| Compound | Space group | Functional | Result |
|---|---|---|---|
| copper monofluoride | P6$_{3}$mc | AM05 | unit cell volume 45.51 Å³; number of atoms in the cell 4; volume per atom 11.38 Å³ |
| Sn$_{3}$Bi$_{2}$Se$_{6}$ | P$\bar{3}$1m | DFT (r2SCAN) | unit-cell volume 326.9 Å³; number of atoms in the cell 11; volume per atom 29.72 Å³ |
| Ta$_{3}$PbC | Cmcm | DFT-PBEsol | volume of the conventional unit cell (Z = 4) 333.0 Å³ |
| CsKMg2Sb2 | P4mm | mBEEF | cell volume V 212.3 Å³; number of atoms in the cell 6 |
| Cu$_{3}$AlTe$_{4}$ | I$\bar{4}$2m | BEEF-vdW | volume of the conventional unit cell 441.3 Å³; number of atoms in the cell 16 |
| TiPtCuZn | I$\bar{4}$m2 | DFT (r2SCAN) | unit cell volume 112.9 Å³; number of atoms in the cell 8; volume per atom 14.11 Å³ |
| In$_{3}$PAs$_{2}$ | C222$_{1}$ | PET-MAD-S 1.6 (machine-learned potential) | volume of the unit cell (Z = 4) 659.5 Å³ |
| Ge$_{2}$Ga$_{2}$S$_{5}$ | P$\bar{3}$m1 | DFT (LDA) | unit cell volume 163.9 Å³; number of atoms in the cell 9 |
| hexagonal dilithium peroxide | P6$_{3}$/mmc | DFT-PBEsol | unit cell volume (8 atoms) 63.93 Å³; volume per atom 7.992 Å³ |
| SnSiO$_{4}$ | Pmma | DFT-PBEsol | unit cell volume 271.9 Å³; number of formula units Z 2; volume per atom 22.66 Å³ |
| iron dibromide | Pnnm | r2SCAN+U+rVV10 | unit cell volume (Z = 2) 147.5 Å³; volume per atom 24.58 Å³ |
| pyrite-type MnSe2 | Pa-3 | revPBE | volume of the unit cell 266.8 Å³; number of atoms in the cell 12 |